Simulation summary

formula & symmetry & system & method & remark & result \\
\hline
PbTe & P63/mmc, No. 194 & CB electrons & r²SCAN + SOC & The undoped crystal's own electrons and holes change the coefficient by 10 μV/K or more up to 10¹⁹ per cm³ at 300 K, up to 10²⁰ at 600 K and up to 10²⁰ at 900 K, and the second set's often at heavier doping and lower temperature too. Those values, of which some even have their sign reversed, hang on the overlap, and on giving electrons and holes the same relaxation time. r2SCAN can close a real gap. HSE06 gives these bands no gap & S (300 K, doping 1e+20 cm⁻³) -37 μV/K; S (300 K, doping 1e+21 cm⁻³) -21 μV/K \\
rock-salt KBr & Fm-3m & holes & HSE06 + SOC & - & S (300 K, doping 1e+18 cm⁻³) 647 μV/K; S (300 K, doping 1e+19 cm⁻³) 449 μV/K; S (300 K, doping 1e+20 cm⁻³) 256 μV/K; S (300 K, doping 1e+21 cm⁻³) 96 μV/K \\
GeAs4Se7 & P-3m1, No. 164 & hole carriers & r²SCAN + SOC & The undoped crystal's own electrons and holes change the coefficient by 10 μV/K or more up to 10¹⁹ per cm³ at 600 K and up to 10²⁰ at 900 K, and the second set's often at heavier doping and lower temperature too. Those values, of which some even have their sign reversed, hang on the gap, and on giving electrons and holes the same relaxation time. r2SCAN usually makes a gap too narrow. HSE06 gives these bands a gap of 0.66 eV & S (300 K, doping 1e+18 cm⁻³) 606 μV/K; S (300 K, doping 1e+19 cm⁻³) 408 μV/K; S (300 K, doping 1e+20 cm⁻³) 214 μV/K; S (300 K, doping 1e+21 cm⁻³) 45 μV/K \\
Mg2Rh5AlB2 & P4/mbm & holes & r²SCAN + SOC & The undoped crystal's own electrons and holes change the coefficient by 10 μV/K or more up to 10²¹ per cm³ at 300 K, up to 10²¹ at 600 K and up to 10²¹ at 900 K, and the second set's often at heavier doping and lower temperature too. Those values hang on the overlap, and on giving electrons and holes the same relaxation time. r2SCAN can close a real gap & S (300 K, doping 1e+18 cm⁻³) 9 μV/K; S (300 K, doping 1e+19 cm⁻³) 9 μV/K; S (300 K, doping 1e+20 cm⁻³) 9 μV/K; S (300 K, doping 1e+21 cm⁻³) 8 μV/K \\
GeO & Pmn21, No. 31 & hole carriers & r²SCAN + SOC & - & S (300 K, doping 1e+18 cm⁻³) 475 μV/K; S (300 K, doping 1e+19 cm⁻³) 280 μV/K; S (300 K, doping 1e+20 cm⁻³) 112 μV/K; S (300 K, doping 1e+21 cm⁻³) 30 μV/K \\
Mo3Te2S4 & P3m1 & electrons & r²SCAN + SOC & The undoped crystal's own electrons and holes change the coefficient by 10 μV/K or more up to 10²⁰ per cm³ at 300 K, up to 10²⁰ at 600 K and up to 10²¹ at 900 K, and the second set's often at heavier doping and lower temperature too. Those values, of which some even have their sign reversed, hang on the overlap, and on giving electrons and holes the same relaxation time. r2SCAN can close a real gap. HSE06 gives these bands no gap & S (300 K, doping 1e+18 cm⁻³) 10 μV/K; S (300 K, doping 1e+19 cm⁻³) 9 μV/K; S (300 K, doping 1e+20 cm⁻³) -4 μV/K; S (300 K, doping 1e+21 cm⁻³) -23 μV/K \\
IrAsS4 & C2/m & electrons & r²SCAN + SOC & The undoped crystal's own electrons and holes change the coefficient by 10 μV/K or more up to 10¹⁹ per cm³ at 600 K and up to 10¹⁹ at 900 K, and the second set's often at heavier doping and lower temperature too. Those values hang on the gap, and on giving electrons and holes the same relaxation time. r2SCAN usually makes a gap too narrow. HSE06 gives these bands a gap of 0.91 eV & S (300 K, doping 1e+18 cm⁻³) -343 μV/K; S (300 K, doping 1e+19 cm⁻³) -160 μV/K; S (300 K, doping 1e+20 cm⁻³) -47 μV/K; S (300 K, doping 1e+21 cm⁻³) -33 μV/K \\
Rb2NaHoF6 & I4/m & holes & r²SCAN + SOC & The holes are so heavy that they may hop rather than move in bands, which the calculation assumes & S (300 K, doping 1e+18 cm⁻³) 845 μV/K; S (300 K, doping 1e+19 cm⁻³) 647 μV/K; S (300 K, doping 1e+20 cm⁻³) 448 μV/K; S (300 K, doping 1e+21 cm⁻³) 248 μV/K \\
BaGe2As2 & P42mc, No. 105 & CB electrons & r²SCAN + SOC & The undoped crystal's own electrons and holes change the coefficient by 10 μV/K or more up to 10¹⁸ per cm³ at 600 K and up to 10¹⁹ at 900 K, and the second set's often at heavier doping and lower temperature too. Those values hang on the gap, and on giving electrons and holes the same relaxation time. r2SCAN usually makes a gap too narrow. HSE06 gives these bands a gap of 0.69 eV & S (300 K, doping 1e+18 cm⁻³) -466 μV/K; S (300 K, doping 1e+19 cm⁻³) -273 μV/K; S (300 K, doping 1e+20 cm⁻³) -115 μV/K; S (300 K, doping 1e+21 cm⁻³) -24 μV/K \\
As2Se3 & P-1 & holes & HSE06 + SOC & - & S (300 K, doping 1e+18 cm⁻³) 507 μV/K; S (300 K, doping 1e+19 cm⁻³) 310 μV/K; S (300 K, doping 1e+20 cm⁻³) 128 μV/K; S (300 K, doping 1e+21 cm⁻³) 21 μV/K \\
CsAuCl4 & C2/c, No. 15 & CB electrons & r²SCAN + SOC & - & S (300 K, doping 1e+18 cm⁻³) -698 μV/K; S (300 K, doping 1e+19 cm⁻³) -500 μV/K; S (300 K, doping 1e+20 cm⁻³) -302 μV/K; S (300 K, doping 1e+21 cm⁻³) -104 μV/K \\
Ga2Se2S & Cc, No. 9 & CB electrons & HSE06 + SOC & - & S (300 K, doping 1e+18 cm⁻³) -301 μV/K; S (300 K, doping 1e+19 cm⁻³) -126 μV/K; S (300 K, doping 1e+20 cm⁻³) -36 μV/K \\
Ba2TeF2 & I4/mmm & electrons & HSE06 + SOC & - & S (300 K, doping 1e+18 cm⁻³) -445 μV/K; S (300 K, doping 1e+19 cm⁻³) -252 μV/K; S (300 K, doping 1e+20 cm⁻³) -96 μV/K; S (300 K, doping 1e+21 cm⁻³) -32 μV/K \\
TlC4O2F2 & P-1 & holes & r²SCAN + SOC & - & S (300 K, doping 1e+18 cm⁻³) 694 μV/K; S (300 K, doping 1e+19 cm⁻³) 496 μV/K; S (300 K, doping 1e+20 cm⁻³) 302 μV/K; S (300 K, doping 1e+21 cm⁻³) 132 μV/K \\
CaPd3Ti4O12 & Im-3, No. 204 & hole carriers & HSE06 + SOC & The holes are so heavy that they may hop rather than move in bands, which the calculation assumes & S (300 K, doping 1e+18 cm⁻³) 754 μV/K; S (300 K, doping 1e+19 cm⁻³) 556 μV/K; S (300 K, doping 1e+20 cm⁻³) 358 μV/K; S (300 K, doping 1e+21 cm⁻³) 163 μV/K \\
Ba2SrSnS4 & Imma & holes & r²SCAN + SOC & - & S (300 K, doping 1e+18 cm⁻³) 622 μV/K; S (300 K, doping 1e+19 cm⁻³) 424 μV/K; S (300 K, doping 1e+20 cm⁻³) 238 μV/K; S (300 K, doping 1e+21 cm⁻³) 95 μV/K \\
CuIn2PS2 & I-4m2, No. 119 & CB electrons & HSE06 + SOC & - & S (300 K, doping 1e+18 cm⁻³) -231 μV/K; S (300 K, doping 1e+19 cm⁻³) -82 μV/K; S (300 K, doping 1e+20 cm⁻³) -24 μV/K \\
wadsleyite (Mg2SiO4) & Imma & holes & r²SCAN + SOC & - & S (300 K, doping 1e+18 cm⁻³) 710 μV/K; S (300 K, doping 1e+19 cm⁻³) 511 μV/K; S (300 K, doping 1e+20 cm⁻³) 311 μV/K; S (300 K, doping 1e+21 cm⁻³) 95 μV/K \\
KBe2(BO3)F2 & R-3c, No. 167 & hole carriers & r²SCAN + SOC & - & S (300 K, doping 1e+18 cm⁻³) 718 μV/K; S (300 K, doping 1e+19 cm⁻³) 520 μV/K; S (300 K, doping 1e+20 cm⁻³) 323 μV/K; S (300 K, doping 1e+21 cm⁻³) 136 μV/K \\
SrGa4O7 & C2/c, No. 15 & CB electrons & r²SCAN + SOC & - & S (300 K, doping 1e+18 cm⁻³) -366 μV/K; S (300 K, doping 1e+19 cm⁻³) -179 μV/K; S (300 K, doping 1e+20 cm⁻³) -52 μV/K \\
Ca4MgF10 & I4/m & electrons & HSE06 + SOC & - & S (300 K, doping 1e+18 cm⁻³) -419 μV/K; S (300 K, doping 1e+19 cm⁻³) -227 μV/K; S (300 K, doping 1e+20 cm⁻³) -76 μV/K \\
CdBeTe2 & Cm, No. 8 & CB electrons & r²SCAN + SOC & - & S (300 K, doping 1e+18 cm⁻³) -491 μV/K; S (300 K, doping 1e+19 cm⁻³) -307 μV/K; S (300 K, doping 1e+20 cm⁻³) -148 μV/K; S (300 K, doping 1e+21 cm⁻³) -50 μV/K \\
Ba(BF4)2 & C2/m, No. 12 & CB electrons & HSE06 + SOC & - & S (300 K, doping 1e+18 cm⁻³) -485 μV/K; S (300 K, doping 1e+19 cm⁻³) -290 μV/K; S (300 K, doping 1e+20 cm⁻³) -120 μV/K; S (300 K, doping 1e+21 cm⁻³) -40 μV/K \\
SrZnTeO5 & C2/c, No. 15 & hole carriers & r²SCAN + SOC & - & S (300 K, doping 1e+18 cm⁻³) 736 μV/K; S (300 K, doping 1e+19 cm⁻³) 538 μV/K; S (300 K, doping 1e+20 cm⁻³) 342 μV/K; S (300 K, doping 1e+21 cm⁻³) 157 μV/K \\
Ag2In2Te3Se & C2, No. 5 & CB electrons & r²SCAN + SOC & The undoped crystal's own electrons and holes change the coefficient by 10 μV/K or more up to 10¹⁸ per cm³ at 900 K, and the second set's often at heavier doping and lower temperature too. Those values hang on the gap, and on giving electrons and holes the same relaxation time. r2SCAN usually makes a gap too narrow. HSE06 gives these bands a gap of 0.79 eV & S (300 K, doping 1e+18 cm⁻³) -156 μV/K; S (300 K, doping 1e+19 cm⁻³) -52 μV/K \\
Ga3AlN4 & Cm & electrons & r²SCAN + SOC & - & S (300 K, doping 1e+18 cm⁻³) -301 μV/K; S (300 K, doping 1e+19 cm⁻³) -126 μV/K; S (300 K, doping 1e+20 cm⁻³) -33 μV/K \\
CaTi(PO4)2 & C2/m, No. 12 & hole carriers & r²SCAN + SOC & - & S (300 K, doping 1e+18 cm⁻³) 730 μV/K; S (300 K, doping 1e+19 cm⁻³) 531 μV/K; S (300 K, doping 1e+20 cm⁻³) 333 μV/K; S (300 K, doping 1e+21 cm⁻³) 138 μV/K \\
Cd4Te3Se & Pmm2, No. 25 & hole carriers & r²SCAN + SOC & The undoped crystal's own electrons and holes change the coefficient by 10 μV/K or more up to 10¹⁸ per cm³ at 900 K, and the second set's often at heavier doping and lower temperature too. Those values hang on the gap, and on giving electrons and holes the same relaxation time. r2SCAN usually makes a gap too narrow. HSE06 gives these bands a gap of 1.16 eV & S (300 K, doping 1e+18 cm⁻³) 437 μV/K; S (300 K, doping 1e+19 cm⁻³) 254 μV/K; S (300 K, doping 1e+20 cm⁻³) 118 μV/K; S (300 K, doping 1e+21 cm⁻³) 29 μV/K \\
C2H6Ag2N12 & C2/c, No. 15 & hole carriers & r²SCAN + SOC & The undoped crystal's own electrons and holes change the coefficient by 10 μV/K or more up to 10¹⁸ per cm³ at 600 K and up to 10¹⁹ at 900 K, and the second set's often at heavier doping and lower temperature too. Those values hang on the gap, and on giving electrons and holes the same relaxation time. r2SCAN usually makes a gap too narrow. HSE06 gives these bands a gap of 1.70 eV & S (300 K, doping 1e+18 cm⁻³) 562 μV/K; S (300 K, doping 1e+19 cm⁻³) 365 μV/K; S (300 K, doping 1e+20 cm⁻³) 174 μV/K \\
CaAlSiO4F & C2/c, No. 15 & CB electrons & r²SCAN + SOC & - & S (300 K, doping 1e+18 cm⁻³) -404 μV/K; S (300 K, doping 1e+19 cm⁻³) -213 μV/K; S (300 K, doping 1e+20 cm⁻³) -69 μV/K \\
La2O2(SO4) & C2/c & electrons & r²SCAN + SOC & - & S (300 K, doping 1e+18 cm⁻³) -572 μV/K; S (300 K, doping 1e+19 cm⁻³) -375 μV/K; S (300 K, doping 1e+20 cm⁻³) -191 μV/K; S (300 K, doping 1e+21 cm⁻³) -92 μV/K \\
NbRhGe & Pnma, No. 62 & CB electrons & HSE06 + SOC & - & S (300 K, doping 1e+18 cm⁻³) 15 μV/K; S (300 K, doping 1e+19 cm⁻³) 15 μV/K; S (300 K, doping 1e+20 cm⁻³) 13 μV/K; S (300 K, doping 1e+21 cm⁻³) -15 μV/K \\